DFT results

We ran PBEsol+DMFT on Y2FeC2 in C2/m (+3% biaxial strain in the (001) plane, other dimensions held) and found that its Sommerfeld coefficient is 22.085 mJ/(mol K²). When ZrTiSe2Te2 in P2/m is calculated with PBEsol+DMFT, the Sommerfeld coefficient is 3.588 mJ/(mol K²). When RhZnSn in F-43m (same cell size and shape as AgZnSn) is calculated with PBEsol+DMFT, the Sommerfeld coefficient is 4.305 mJ/(mol K²). When CoAlGe in P4/nmm is calculated with PBEsol+DMFT, the Sommerfeld coefficient is 5.250 mJ/(mol K²).